DFT results

rhombohedral Ga2Al2N3P (space group R3m), +1% equibiaxial strain in (0001), other strain components zero | SG4 | N(E) within ~0.2 eV of EF 0.086 states/eV per atom
monoclinic BaWTeO5F2 (space group P21/c), hole-type charge carriers | HSE06 with spin–orbit coupling | peak relaxation-time-normalized power factor at room temperature 6.7 ×10¹⁰ W/(m K² s) | peak relaxation-time-normalized power factor at 600 K 9.7 ×10¹⁰ W/(m K² s) | peak relaxation-time-normalized power factor at 900 K 9.8 ×10¹⁰ W/(m K² s)
triclinic Gd3CuO6 (space group P-1) | HSE06 | ω_max(Γ) in HSE06 without LO-TO splitting 642 cm-1 | IR intensity of the strongest mode (HSE06) 1520 km/mol per formula unit | volume-normalised total infrared band strength at the HSE06 level 55.48 km/mol per Å³ | strongest IR line intensity normalized to the sum of all IR intensities, calculated with HSE06 20 % | HSE06 frequency of the most intense IR mode 318 cm-1
trigonal Ba3Ga3TaSi2O14 (space group P321) | r2SCAN | low-frequency dielectric constant 11.9